crystal & symmetry & case & functional & best power factor with electrons, as a mean over directions, by a model fitted to full matrix elements [μW/(cm K²)] \\
\hline
marcasite-type OsAs$_{2}$ & - & carriers: electrons & a model fitted to full electron-phonon transport (PBEsol, on bands fitted to HSE06's, with spin-orbit coupling) & 15 \\
BeSi$_{5}$C$_{4}$N$_{2}$ & P$\bar{4}$m2 & carriers: electrons & a model fitted to full electron-phonon transport (PBEsol, on bands fitted to HSE06's) & 87 \\
Lu2CdS4 & Fd-3m & - & a model fitted to full electron-phonon transport (PBEsol, on bands fitted to HSE06's) & 2.6 \\